DFT results

compound; space group; case; theory; result
trigonal YGa2Ge2; P-3m1; -; DFT (r2SCAN); "⟨V_Bader⟩(Y) 16.8 Å3; ⟨V_Bader⟩(Ga) 18.4 Å3; ⟨V_Bader⟩(Ge) 25.8 Å3"
monoclinic Ag2In; C2/c; -; DFT (r2SCAN); "PDOS(E_F) of silver 4d orbitals per eV per atom of Ag 0.049; PDOS(E_F) of indium 5s orbitals per eV per atom of In 0.11; PDOS(E_F) of indium 5p orbitals per eV per atom of In 0.43"
monoclinic AgCuIn2Te2Se2; C2; at 300 kelvin; r²SCAN+rVV10; "cubic anharmonic force as a percentage of the harmonic force at classical thermal displacements 23; 4ph percentage of the scattering rate of heat-carrying modes 27; coherence contribution to lattice thermal conductivity in percent 5"
Ba2PbS3; P-3m1; P-3m1 order with 17% unlike pairs; DFT (r2SCAN); formation energy per atom -1.8 eV/atom